Hf2Mo2C3 (C2/m) was studied in DFT-r2SCAN, where its shear modulus equals 129 GPa and its Young's modulus equals 325 GPa.
Within DFT-r2SCAN, Pd2AuSb (P4/mmm) is found to have a plasma frequency of 5.46 eV, a rms Fermi velocity of 7.23 ×10⁵ m/s, a resistivity times mean free path of 12.8 ×10⁻¹⁶ Ω m², a lowest plasma frequency of 5.23 eV, a highest plasma frequency of 5.57 eV and a resistivity times mean free path along best axis of 12.5 ×10⁻¹⁶ Ω m².
Within DFT-HSE06, YOsGe3 (I4mm) (remark: doubtful: it includes the strain energy of another functional's geometry) is found to have a formation energy of -0.47 eV per atom.
Si hopping between interstitial positions in MoS2 (bulk 2H, q = +2) was studied in RPA+ on r²SCAN's orbitals (remark: this method missed its lab check), where its migration barrier (within the (0 0 1) plane) equals 1.26 eV.
Ca4FeNi2C5 (C2/m) was studied in DFT-r2SCAN, where its distance to the next valence band of its spin equals 0.29 eV.
NaWF6 (P-1) was studied in r²SCAN+U+rVV10, where its hole density of states mass equals 26 m_e and its effective density of valence states at 300 K equals 3.3e+21 per cm³.
Within DFT-r2SCAN, Ba2AgRuO6 (Pmmn) is found to have a log moment slope with log volume of -2.77 and a hydrostatic bulk modulus of 101 GPa.
Y on Ta's site in Ta3N5 (Cmcm) (site 4c at 0 0.2 0.25) was studied in r²SCAN with HSE06 band edges (remark: further charges may be stable), where its unpaired electrons (charge +4) equals 0.00, its unpaired electrons (charge +3) equals 1, its unpaired electrons (charge +2) equals 0.00 and its unpaired electrons (charge -2) equals 0.00.
Within DFT-r2SCAN, La3Al2Si3 (Cmcm) is found to have a states at the Fermi level of 0.42 per eV per atom.
Within AM05, V2C (P-3m1) (remark: doubtful) is found to have a mean Fermi velocity of 2.037 10⁵ m/s.
MgCN2 (R-3m) (+2.25% shear strain between [11-20] and [1-100]) was studied in G0W0+BSE, where its binding energy of the lowest direct exciton equals 1.480 eV and its refractive index at 589 nm with excitons equals 1.869.
Within r²SCAN+U, Li4CoCr3O8 (P2/m) is found to have a formation energy of -2.23 eV per atom.
Within r²SCAN+rVV10, the I-42m Cu2CdGeSe4(001)/I-42d ZnGeAs2(100) interface is found to have a work of separation of 1.09 J/m², a shortest distance across of 2.31 Å and an interface dipole of -0.31 eV.
Within r²SCAN + SOC, holes in NASICON-type Li3In2(PO4)3 (R-3) (remark: The holes are so heavy that they may hop rather than move in bands, which the calculation assumes) is found to have a Seebeck coefficient at 600 K (doping 1e+18 per cm³) of 810 μV/K, a Seebeck coefficient at 600 K (doping 1e+19 per cm³) of 612 μV/K, a Seebeck coefficient at 600 K (doping 1e+20 per cm³) of 414 μV/K and a Seebeck coefficient at 600 K (doping 1e+21 per cm³) of 216 μV/K.
Within DFT-r2SCAN, the (001) surface of LiBa3Ru2O9 (Cmcm) (ending in half a plane of Li over BaO3) is found to have a work function of 4.10 eV.
Within r²SCAN+rVV10, Sr2TeS (R-3m) is found to have a nearest neighbours (Sr–S) of 3.07 Å and a nearest neighbours (Sr–Te) of 3.27 Å.
Within DFT (LDA), HfZrSi (P4/nmm) is found to have a volume of 18.2 Å³ per atom.
Within M06-SX, NaCl-type YSe (-0.8% uniaxial strain along [001]) is found to have a density of states within about 0.2 eV of the Fermi level of 0.396 states/eV per atom, a mean Fermi velocity of 10.70 10⁵ m/s, an energy relative to the unstrained cell of 1.108 meV/atom and a uniaxial stress, positive in tension of -1.664 GPa.
Sr2CaZn3Sn4 (P-4m2) was studied in DFT-r2SCAN, where its absorption of a small sphere in water (400 to 700 nm) equals 14 μm²/μm³ and its absorption of a small sphere in water (700 to 1350 nm) equals 5.8 μm²/μm³.
Within r²SCAN with HSE06 band edges, N incorporated on the O sublattice (N_O) in Ca2VO4Cl (Pbcm) (site 8e at 0.46 0.23 0.62) is found to have a zero phonon line (electron capture at charge 0) of 3.05 eV, a relaxation energy (electron capture at charge 0) of 1.17 eV, a mean phonon energy (electron capture at charge 0) of 70 meV, a lower bound on the Huang Rhys factor (electron capture at charge 0) of 16.8, a classical barrier to nonradiative capture (electron capture at charge 0) of 0.76 eV and an emission peak if radiative (electron capture at charge 0) of 1.88 eV.
Within DFT-r2SCAN, Sr8Ca (I4/mmm) is found to have a volume of 55.4 Å³ per atom.
A defect pair of Ca incorporated on the Zr sublattice and the O vacancy (Ca_Zr–V_O) in monoclinic ZrO2 (P2_1/c) was studied in DFT-r2SCAN (remark: the host may rearrange around Ca_Zr–v_O(+2); a lower state of Ca_Zr–v_O(+2) may be missing), where its transition level above valence band (+2/0) equals 0.19 eV.
Sb incorporated on the Te sublattice (Sb_Te) in Cd2HgS2Te (I-4m2) (1 in 5) was studied in DD-r²SCANH, where its net spin moment of the cell equals 3 μB and its largest spin moment on one atom equals 0.591 μB.
Cs3UI2Cl6 (C2/m) was studied in r²SCAN+U, where its energy above hull equals 98 meV/atom and its density equals 3.47 g/cm³.